When GaMo4Se8 (F-43m) is calculated with DFT (r2SCAN), the cell volume (Z = 4) is 1077 Å³.